Computed values

P4/mmm FePt(100) on Cm InGa3N4(010) [wurtzite (11-20)]
functional: r²SCAN+rVV10
remark: this method failed a lab check: work of separation
work of separation: 2.54 J/m²